Q: What does HSE give for BaHfAs2 [P63/mmc]?
A: The calculated electronic band gap E_g with SOC included is 0.00 eV.

Task: estimate the r2SCAN+rVV10 result for Na2ThPa2Te6 [C2/m].
Answer: calculated electronic band gap E_g with SOC included 0.00 eV

Q: What does HSE give for Ag2InTe3 [Cc]?
A: The calculated electronic band gap E_g with SOC included is 0.00 eV.

Q: What does HSE give for La2Au3Sb [Fmmm]?
A: The calculated electronic band gap E_g with SOC included is 0.00 eV.

Task: estimate the HSE result for ordered LaPt2Sb1.5As0.5 [P-4m2].
Answer: calculated electronic band gap E_g with SOC included 0.00 eV

Task: estimate the r2SCAN+rVV10 result for ThBi [Pm-3m].
Answer: calculated electronic band gap E_g with SOC included 0.00 eV

Task: estimate the r²SCAN result for Sr2ScIr4Ge3 [P-4m2].
Answer: calculated electronic band gap E_g with SOC included 0.00 eV

Task: estimate the r²SCAN result for Y6Pd5Sn [Cmmm].
Answer: calculated electronic band gap E_g with SOC included 0.00 eV

Q: What does r²SCAN give for Ir2WAl [P4/mmm]?
A: The calculated electronic band gap E_g with SOC included is 0.00 eV.

Q: What does r²SCAN give for Rh2IrZn5 [I4/mmm]?
A: The calculated electronic band gap E_g with SOC included is 0.00 eV.

Q: What does r²SCAN give for Ni7Sb3 [C2/m]?
A: The calculated electronic band gap E_g with SOC included is 0.00 eV.

Task: estimate the r²SCAN result for BaPtGa3 [Cmcm].
Answer: calculated electronic band gap E_g with SOC included 0.00 eV